* Y₃RuAg₂ (space group P4/mmm, #123): r2SCAN volume-normalised absorption cross-section of a small spherical particle in water over 400–700 nm 25 μm²/μm³, volume-normalised absorption cross-section of a small spherical particle in water over 700–1350 nm 7.4 μm²/μm³
* Pb₂HfSnO₆ (space group Fm-3m, #225): AM05 (remark: doubtful) direction-averaged hole mass mh (harmonic mean) 1.532 mₑ
* chalcopyrite MgSiAs2 (space group I-42d), Li on Mg's site: r²SCAN with HSE06 band edges acceptor level (0/-) above Ev 0.04 eV, acceptor level (0/-) below Ec 1.77 eV
* Sc4GeCAs (space group I4mm): r2SCAN cell volume per atom 18.8 Å^3/atom
* Zr₂MnFe₃ (10-17) surface (space group R-3m, #166): r2SCAN vacuum work function 3.62 eV
* Sc4Sb2AsSe (space group P2/m): r2SCAN average interband ε₂ between 800 and 2500 nm 8.4
* CoRuRh₆ (space group P4/mmm, #123): r2SCAN fractional change in magnetic moment per fractional change in volume 0.83, bulk modulus −V(∂P/∂V) 271 GPa
* ScPtBe (space group Cmcm, #63): r2SCAN bulk resistivity at room temperature 23.8 μΩ·cm
* Mg₈Ir₂Bi₃ (space group Cmmm, #65): r2SCAN Ir 5d electron count per atom (filled states) 8.8, iridium 5d band centre (filled states only, Fermi level at zero) -2.07 eV, Bi 6s electron count per atom (filled states) 1.9, bismuth 6s band centre (filled states only, Fermi level at zero) -11.19 eV, Bi 6p electron count per atom (filled states) 4.3, bismuth 6p band centre (filled states only, Fermi level at zero) -2.81 eV
* La2Sc2O5 (space group Imma), (110) surface, ending in LaO over O: r2SCAN vacuum work function 2.60 eV
* TaSi₂(0001) on Ge₂As₂Te₅(0001): r²SCAN+rVV10 (remark: this method failed a lab check: work of separation) interfacial work of separation 1.13 J/m^2
* YWN₃ (space group Pm, #6): r2SCAN shortest W–N bond length 1.78 angstrom, shortest Y–N bond length 2.27 angstrom